DFT results

SCAN gives Sc3Sb2Se (space group P-3m1) a volume of the unit cell of 141.3 Å³, a number of formula units Z of 1 and a volume per atom of 23.55 Å³.
GGA-PBEsol gives KLaSTe (space group R3m) a volume of the unit cell (hexagonal axes) of 390.9 Å³ and a number of atoms in the cell of 12.
r²SCAN gives Rh2Sb (space group Pnma) a volume of the unit cell of 193.3 Å³ and a number of atoms in the cell of 12.
HSEsol gives IrB (iridium monoboride) (space group Pnma) a volume of the unit cell of 87.40 Å³ and a number of atoms in the cell of 8.
GGA-PBEsol predicts that VMo6 (space group R-3m) has a volume of the unit cell (hexagonal axes) of 314.4 Å³ and a number of atoms in the cell of 21.
PET-OMat-S (machine-learned potential) gives MnFeNi2P2 (space group Pmn2_1) a volume of the unit cell of 133.9 Å³ and a number of atoms in the cell of 12.
GGA-PBEsol predicts that ordered Hf0.5Ti0.5O2 (space group Pmc2_1) has a volume of the unit cell (12 atoms) of 219.6 Å³.
r²SCAN predicts that ZnAlPS (space group R3m) has a volume of the unit cell (hexagonal axes) of 240.4 Å³, a number of atoms in the cell of 12 and a volume per atom of 20.04 Å³.